DFT-r2SCAN predicts that Al4Sr3Zn2 in #12 has a 11 component of the elastic stiffness tensor in Voigt notation of 76.5 GPa, a 12 component of the elastic stiffness tensor in Voigt notation of 24.1 GPa, a 13 component of the elastic stiffness tensor in Voigt notation of 20.3 GPa, a 22 component of the elastic stiffness tensor in Voigt notation of 104 GPa, a 23 component of the elastic stiffness tensor in Voigt notation of 17.3 GPa and a 33 component of the elastic stiffness tensor in Voigt notation of 78.6 GPa.

DFT-r2SCAN predicts that Zr2MoSi2 in P4/mbm has a 11 component of the elastic stiffness tensor in Voigt notation of 299 GPa, a 12 component of the elastic stiffness tensor in Voigt notation of 134 GPa, a 13 component of the elastic stiffness tensor in Voigt notation of 106 GPa, a 33 component of the elastic stiffness tensor in Voigt notation of 261 GPa, a 44 component of the elastic stiffness tensor in Voigt notation of 139 GPa and a 66 component of the elastic stiffness tensor in Voigt notation of 116 GPa.

DFT-r2SCAN gives F10RbY3 in #225 a 11 component of the elastic stiffness tensor in Voigt notation of 154 GPa, a 12 component of the elastic stiffness tensor in Voigt notation of 66.7 GPa and a 44 component of the elastic stiffness tensor in Voigt notation of 48.8 GPa.

DFT-r2SCAN predicts that barium carbide in #15 has a 44 component of the elastic stiffness tensor in Voigt notation of 30.6 GPa, a 55 component of the elastic stiffness tensor in Voigt notation of 8.7 GPa, a 66 component of the elastic stiffness tensor in Voigt notation of 9.2 GPa, a 15 component of the elastic stiffness tensor in Voigt notation of 4.2 GPa, a 25 component of the elastic stiffness tensor in Voigt notation of 3.4 GPa and a 35 component of the elastic stiffness tensor in Voigt notation of 3.7 GPa.

DFT-r2SCAN predicts that Cs2LiO4P in #36 has a 44 component of the elastic stiffness tensor in Voigt notation of 5.4 GPa, a 55 component of the elastic stiffness tensor in Voigt notation of 16.7 GPa and a 66 component of the elastic stiffness tensor in Voigt notation of 14.9 GPa.

DFT-r2SCAN gives GaLiSe4Zn2 in #121 a 11 component of the elastic stiffness tensor in Voigt notation of 72.9 GPa, a 12 component of the elastic stiffness tensor in Voigt notation of 39.3 GPa, a 13 component of the elastic stiffness tensor in Voigt notation of 43.2 GPa, a 33 component of the elastic stiffness tensor in Voigt notation of 74.1 GPa, a 44 component of the elastic stiffness tensor in Voigt notation of 35.2 GPa and a 66 component of the elastic stiffness tensor in Voigt notation of 32.2 GPa.

DFT-r2SCAN gives La2CoIr3As4 in P-4m2 a 11 component of the elastic stiffness tensor in Voigt notation of 217 GPa, a 12 component of the elastic stiffness tensor in Voigt notation of 97.5 GPa, a 13 component of the elastic stiffness tensor in Voigt notation of 113 GPa, a 33 component of the elastic stiffness tensor in Voigt notation of 233 GPa, a 44 component of the elastic stiffness tensor in Voigt notation of 66.5 GPa and a 66 component of the elastic stiffness tensor in Voigt notation of 43.6 GPa.

r²SCAN+U predicts that MgO18Sr6W4 in #1 has a 24 component of the elastic stiffness tensor in Voigt notation of -9.4 GPa, a 25 component of the elastic stiffness tensor in Voigt notation of -3.6 GPa, a 26 component of the elastic stiffness tensor in Voigt notation of 7.9 GPa, a 34 component of the elastic stiffness tensor in Voigt notation of -3.8 GPa, a 35 component of the elastic stiffness tensor in Voigt notation of -2.9 GPa and a 36 component of the elastic stiffness tensor in Voigt notation of 6.1 GPa.